{"formula": "Cu3ZnV4O14", "sg": "P1, triclinic", "xc": "r²SCAN", "effective valence band density of states (300 K) [per cm³]": 3.1e+20, "splitting between the top valence band and the next same-spin band [eV]": 0.01, "E_VBM − E_VBM(opposite spin) [eV]": 0.04}